Calculated properties

rock-salt ZrC in Fm-3m by RPBE -> unit cell volume 106.1 Å³, number of atoms in the cell 8, volume per atom 13.26 Å³
AlB3N4 in P-43m by PBE -> volume of the conventional unit cell 56.51 Å³, number of atoms in the cell 8
chalcopyrite AgAlSe2 in I-42d by HSE06 -> unit-cell volume (16 atoms) 395.8 Å³
SrRuN2 in P4/mmm by r2SCAN -> cell volume (Z = 1) 57.72 Å³